| compound | space group | theory | lowest zone-centre optic mode frequency (negative when imaginary) [cm-1] | e-ph coupling constant | 300 K electron mean free path [nm] |
|---|---|---|---|---|---|
| cubic InCuZnZr | F4̄3m | PBEsol | 129.2 | 0.380 | 7.228 |